DFT results

Within r²SCAN+U, Lu24Cu23TiO72 (P-1, triclinic) is found to have a unit-cell volume of 1303 Å³ and a number of atoms in the cell of 120. Within r²SCAN+rVV10, tungsten trioxide (WO3) (P63cm, hexagonal) is found to have a unit cell volume (Z = 6) of 359.8 Å³ and a volume per atom of 14.99 Å³.